Experimentally, unstrained CoSi (P213) has a Sommerfeld coefficient of 1.3 mJ/(mol K²). With PBEsol+DMFT, we obtain for CsCl-type cobalt monosilicide (CoSi) (+4.5% shear strain between [001] and [110]) an electronic heat capacity coefficient γ of 6.588 mJ/(mol K²).
With DFT-r2SCAN, we obtain for Sr3Pt2Ge4 [C2/m] an energy above hull of 75 meV/atom, a cohesive energy of 4.39 eV/atom, a states at Fermi level of 0.39 per eV per atom, an unenhanced Sommerfeld coefficient of 8.28 mJ/(mol K²), a density of 7.32 g/cm³ and a formation energy with spin-orbit coupling of -0.799 eV/atom.
Calculations on Zn₂Cu₄Ba₃ [C2/m] with DFT-r2SCAN yield an energy above hull of 35 meV/atom, a cohesive energy of 2.82 eV/atom, a states at Fermi level of 0.59 per eV per atom, an unenhanced Sommerfeld coefficient of 12.60 mJ/(mol K²) and a density of 5.79 g/cm³.
With DFT-r2SCAN, we obtain for Co₄ZrSc₃ [P4/mmm] an energy above hull of 0.0 meV/atom, a cohesive energy of 4.91 eV/atom, a states at Fermi level of 0.37 per eV per atom, an unenhanced Sommerfeld coefficient of 7.04 mJ/(mol K²) and a density of 6.09 g/cm³.
Calculations on pyrite-type osmium diselenide (OsSe2) with DFT-PBEsol yield a mean linear thermal expansion coefficient at 300 K of 6.208 10⁻⁶/K, a mean Grüneisen parameter at 300 K of 1.549, a heat capacity at constant pressure at 300 K of 69.72 J/(mol K) and an entropy at 298.15 K of 84.51 J/(mol K).
With DFT-r2SCAN, we obtain for TiTaGeC [P63mc] an energy above hull of 2 meV/atom, a cohesive energy of 6.76 eV/atom, a states at Fermi level of 0.47 per eV per atom, an unenhanced Sommerfeld coefficient of 4.44 mJ/(mol K²), a density of 9.53 g/cm³ and a formation energy with spin-orbit coupling of -0.727 eV/atom.
Experimentally, CsI3 (Pnma) has a standard entropy of 238 J/(mol K) (orthorhombic). With r2SCAN+rVV10, we obtain for cesium triiodide (CsI3) [Pnma] a vibrational entropy (50 K) of 69.2 J/(mol K), a vibrational entropy (100 K) of 127.6 J/(mol K), a vibrational entropy (200 K) of 193.6 J/(mol K), a vibrational entropy (298 K) of 232.8 J/(mol K), a vibrational entropy (600 K) of 302.0 J/(mol K) and a vibrational entropy (1000 K) of 353.2 J/(mol K).
With DFT-r2SCAN, we obtain for lead arsenite (PbAs2O4) [P2₁/c] a vibrational entropy (50 K) of 28.7 J/(mol K), a vibrational entropy (100 K) of 68.6 J/(mol K), a vibrational entropy (200 K) of 134.4 J/(mol K), a vibrational entropy (298 K) of 185.5 J/(mol K), a vibrational entropy (600 K) of 291.9 J/(mol K) and a vibrational entropy (1000 K) of 377.3 J/(mol K).
Calculations on Zn₅Cu₂Rh [I4/mmm] with DFT-r2SCAN yield an energy above hull of 9 meV/atom, a cohesive energy of 2.81 eV/atom, a states at Fermi level of 0.26 per eV per atom, an unenhanced Sommerfeld coefficient of 4.88 mJ/(mol K²) and a density of 8.93 g/cm³.
Calculations on Mn2IrS4 [P4122] with DFT-r2SCAN yield a vibrational entropy (50 K) of 14.7 J/(mol K), a vibrational entropy (100 K) of 52.5 J/(mol K), a vibrational entropy (200 K) of 129.5 J/(mol K), a vibrational entropy (298 K) of 188.3 J/(mol K), a vibrational entropy (600 K) of 303.1 J/(mol K) and a vibrational entropy (1000 K) of 390.6 J/(mol K).
Calculations on ordered Cd₀.₈₇₅Zn₀.₁₂₅Te [F-43m] with r2SCAN+rVV10 yield an isochoric heat capacity (50 K) of 25.8 J/(mol K), an isochoric heat capacity (100 K) of 40.4 J/(mol K), an isochoric heat capacity (200 K) of 47.2 J/(mol K), an isochoric heat capacity (298 K) of 48.6 J/(mol K), an isochoric heat capacity (600 K) of 49.6 J/(mol K) and an isochoric heat capacity (1000 K) of 49.8 J/(mol K).
With DFT-r2SCAN, we obtain for Y2PtCu3Al4 [P-4m2] an energy above hull of 66 meV/atom, a cohesive energy of 4.63 eV/atom, a states at Fermi level of 0.44 per eV per atom, an unenhanced Sommerfeld coefficient of 10.4 mJ/(mol K²), a density of 6.43 g/cm³ and a formation energy with spin-orbit coupling of -0.630 eV/atom.
Calculations on Zn₂NbGe [P4/mmm] with PBEsol+DMFT yield an electronic heat capacity coefficient γ of 5.644 mJ/(mol K²).
With DFT-r2SCAN, we obtain for Sr₂Te₃O₈ [C2/c] a vibrational entropy (50 K) of 57 J/(mol K), a vibrational entropy (100 K) of 133 J/(mol K), a vibrational entropy (200 K) of 259 J/(mol K), a vibrational entropy (298 K) of 355 J/(mol K), a vibrational entropy (600 K) of 554 J/(mol K) and a vibrational entropy (1000 K) of 712 J/(mol K).
With DFT-r2SCAN, we obtain for Ta3Ru [P4/mmm] an energy above hull of 0.0 meV/atom, a cohesive energy of 7.85 eV/atom, a states at Fermi level of 0.36 per eV per atom, an unenhanced Sommerfeld coefficient of 3.36 mJ/(mol K²), a density of 15.91 g/cm³ and a formation energy with spin-orbit coupling of -0.323 eV/atom.
Calculations on Pd₆Mg₃Sc [P2₁/m] with DFT-r2SCAN yield an energy above hull of 40 meV/atom, a cohesive energy of 4.11 eV/atom, a states at Fermi level of 0.26 per eV per atom, an unenhanced Sommerfeld coefficient of 6.1 mJ/(mol K²) and a density of 7.95 g/cm³.
Calculations on ZrY₄Si [Pbcm] with PET-OMat, harmonic, at constant volume, on a structure that the potential relaxed and DFT didn't yield a harmonic heat capacity at 298 K by a learned potential of 144.0 J/(mol K).
Calculations on CrAs2 [C2/m] with PBEsol+DMFT yield an electronic heat capacity coefficient γ of 4.260 mJ/(mol K²).
Calculations on MoWHg₂N₄ [P-6m2] with PBEsol+DMFT yield an electronic heat capacity coefficient γ of 6.784 mJ/(mol K²).
With PBEsol+DMFT, we obtain for Cu3AgBr2Cl6 [Cm] an electronic heat capacity coefficient γ of 17.44 mJ/(mol K²).
Calculations on Ru₃NiAs₆P₂ [P2/m] with DFT-r2SCAN yield an energy above hull of 38 meV/atom, a cohesive energy of 4.39 eV/atom, a states at Fermi level of 0.39 per eV per atom, an unenhanced Sommerfeld coefficient of 10.9 mJ/(mol K²) and a density of 7.51 g/cm³.
With PBEsol+DMFT, we obtain for CoAu2CuIn2 [P3m1] an electronic heat capacity coefficient γ of 15.948 mJ/(mol K²).
Calculations on SnZn₂Sr₆ [Immm] with DFT-r2SCAN yield an energy above hull of 45 meV/atom, a cohesive energy of 2.18 eV/atom, a states at Fermi level of 0.57 per eV per atom, an unenhanced Sommerfeld coefficient of 11.97 mJ/(mol K²), a density of 3.77 g/cm³ and a formation energy with spin-orbit coupling of -0.295 eV/atom.
With r2SCAN+rVV10, harmonic, we obtain for VAg₂CsSe₃S [C2] a ratio of the lowest phonon gap's upper edge to its lower (1 if there is no gap) by r2SCAN of 1.06, a zero-point energy by r2SCAN of 27.8 meV per atom and a vibrational entropy at 298 K by r2SCAN of 325.6 J/(mol K).